First-principles data

Compound  Space group  Functional  Result
Ge₂Si₂TaW  P4mm  DFT (PBEsol)  volume of the unit cell (6 atoms) 87.71 Å³
Ag3TiRh4  P4/mmm  PET-OMAD-S (machine-learned potential)  volume of the unit cell 117.5 Å³; number of atoms in the cell 8; volume per atom 14.69 Å³